DFT (r2SCAN) run on ScNiZn2 [#63] finished: interband ε2 (0.5 eV) = 65, interband ε2 (0.75 eV) = 44, interband ε2 (1 eV) = 39, interband ε2 (1.25 eV) = 28, interband ε2 (1.5 eV) = 18, interband ε2 (2 eV) = 19
DFT (r2SCAN) run on Ba3Mg3Al8 [#71] finished: interband ε2 (3 eV) = 15, interband ε2 (5 eV) = 3.4
DFT (r2SCAN) run on CaIrInSn [#12] finished: interband ε2 (0.5 eV) = 39, interband ε2 (0.75 eV) = 35, interband ε2 (1 eV) = 21, interband ε2 (1.25 eV) = 17, interband ε2 (1.5 eV) = 21, interband ε2 (2 eV) = 13
r²SCAN+rVV10 run on Bi2Te [#141] finished: interband ε2 (0.5 eV) = 103, interband ε2 (0.75 eV) = 44, interband ε2 (1 eV) = 27, interband ε2 (1.25 eV) = 23, interband ε2 (1.5 eV) = 26, interband ε2 (2 eV) = 20
DFT (r2SCAN) run on Y6Pd2Al [#71] finished: interband ε2 (3 eV) = 8.9, interband ε2 (5 eV) = 6.3
DFT (r2SCAN) run on Y2ScIn2 [#127] finished: interband ε2 (3 eV) = 7.6, interband ε2 (5 eV) = 11
DFT (r2SCAN) run on Y2NiRh3Ga4 [P-4m2] finished: interband ε2 (0.5 eV) = 94, interband ε2 (0.75 eV) = 57, interband ε2 (1 eV) = 39, interband ε2 (1.25 eV) = 26, interband ε2 (1.5 eV) = 19, interband ε2 (2 eV) = 15
DFT (r2SCAN) run on Au8ZnSn2 [#12] finished: interband ε2 (0.5 eV) = 132, interband ε2 (0.75 eV) = 78, interband ε2 (1 eV) = 58, interband ε2 (1.25 eV) = 39, interband ε2 (1.5 eV) = 27, interband ε2 (2 eV) = 14
DFT (r2SCAN) run on Sc6Rh5Al [Immm] finished: interband ε2 (3 eV) = 8.8, interband ε2 (5 eV) = 12
DFT (r2SCAN) run on ZnAl5 [#8] finished: interband ε2 (0.5 eV) = 150, interband ε2 (0.75 eV) = 88, interband ε2 (1 eV) = 96, interband ε2 (1.25 eV) = 62, interband ε2 (1.5 eV) = 37, interband ε2 (2 eV) = 14
DFT (r2SCAN) run on ordered Ba0.8Sr0.2Mg [#123] finished: interband ε2 (3 eV) = 6.9, interband ε2 (5 eV) = 2.0
DFT (r2SCAN) run on Mg14AlBi [#38] finished: interband ε2 (3 eV) = 4.1, interband ε2 (5 eV) = 0.91
DFT (r2SCAN) run on Ca2Pd2Al [Immm] finished: interband ε2 (3 eV) = 4.7, interband ε2 (5 eV) = 4.3
DFT (r2SCAN) run on Ta2Ru6B [Fm-3m] finished: interband ε2 (0.5 eV) = 95, interband ε2 (0.75 eV) = 41, interband ε2 (1 eV) = 25, interband ε2 (1.25 eV) = 23, interband ε2 (1.5 eV) = 22, interband ε2 (2 eV) = 24
DFT (r2SCAN) run on LaCoRu [#74] finished: interband ε2 (0.5 eV) = 51, interband ε2 (0.75 eV) = 38, interband ε2 (1 eV) = 34, interband ε2 (1.25 eV) = 36, interband ε2 (1.5 eV) = 35, interband ε2 (2 eV) = 30
DFT (r2SCAN) run on Ca4IrSn8 [#25] finished: interband ε2 (3 eV) = 9.4, interband ε2 (5 eV) = 5.6
DFT (r2SCAN) run on Na2Au [I4/mcm] finished: interband ε2 (0.5 eV) = 4.1, interband ε2 (0.75 eV) = 11, interband ε2 (1 eV) = 23, interband ε2 (1.25 eV) = 13, interband ε2 (1.5 eV) = 8.0, interband ε2 (2 eV) = 2.6
DFT (r2SCAN) run on Hf2CTe [#160] finished: interband ε2 (3 eV) = 10, interband ε2 (5 eV) = 12
DFT (r2SCAN) run on LaMg2Al [#63] finished: interband ε2 (0.5 eV) = 36, interband ε2 (0.75 eV) = 40, interband ε2 (1 eV) = 37, interband ε2 (1.25 eV) = 44, interband ε2 (1.5 eV) = 40, interband ε2 (2 eV) = 26
DFT (r2SCAN) run on Sr2Cu5Ga4 [#69] finished: interband ε2 (0.5 eV) = 49, interband ε2 (0.75 eV) = 32, interband ε2 (1 eV) = 29, interband ε2 (1.25 eV) = 38, interband ε2 (1.5 eV) = 26, interband ε2 (2 eV) = 17
DFT (r2SCAN) run on BaMg2Si2 [#139] finished: interband ε2 (3 eV) = 20, interband ε2 (5 eV) = 6.8
DFT (r2SCAN) run on Mg6In5Sn [#65] finished: interband ε2 (0.5 eV) = 41, interband ε2 (0.75 eV) = 13, interband ε2 (1 eV) = 36, interband ε2 (1.25 eV) = 26, interband ε2 (1.5 eV) = 15, interband ε2 (2 eV) = 29
DFT (r2SCAN) run on Sc6Zn5 [Immm] finished: interband ε2 (3 eV) = 11, interband ε2 (5 eV) = 6.9
DFT (r2SCAN) run on Y5Al2Bi [#140] finished: interband ε2 (0.5 eV) = 44, interband ε2 (0.75 eV) = 27, interband ε2 (1 eV) = 31, interband ε2 (1.25 eV) = 30, interband ε2 (1.5 eV) = 25, interband ε2 (2 eV) = 13
DFT (r2SCAN) run on Mg2Pd3Zn [#65] finished: interband ε2 (3 eV) = 7.3, interband ε2 (5 eV) = 5.2
DFT (r2SCAN) run on RuZn3 [I4/mmm] finished: interband ε2 (3 eV) = 15, interband ε2 (5 eV) = 8.9
DFT (r2SCAN) run on Li2Ba3TaO6 [P-3m1] finished: interband ε2 (3 eV) = 0.62, interband ε2 (5 eV) = 1.8
r²SCAN+rVV10 run on BiTeSe4 [P2/m] finished: interband ε2 (3 eV) = 23, interband ε2 (5 eV) = 6.8
DFT (r2SCAN) run on Ca2Ni2Ga [#15] finished: interband ε2 (0.5 eV) = 71, interband ε2 (0.75 eV) = 47, interband ε2 (1 eV) = 42, interband ε2 (1.25 eV) = 29, interband ε2 (1.5 eV) = 23, interband ε2 (2 eV) = 16
DFT (r2SCAN) run on ZrPdCuAl [#164] finished: interband ε2 (0.5 eV) = 37, interband ε2 (0.75 eV) = 36, interband ε2 (1 eV) = 24, interband ε2 (1.25 eV) = 18, interband ε2 (1.5 eV) = 14, interband ε2 (2 eV) = 19
DFT (r2SCAN) run on Mg2Ni2Sn [#15] finished: interband ε2 (3 eV) = 13, interband ε2 (5 eV) = 6.3
DFT (r2SCAN) run on Pt2AlSi [P4mm] finished: interband ε2 (3 eV) = 18, interband ε2 (5 eV) = 9.7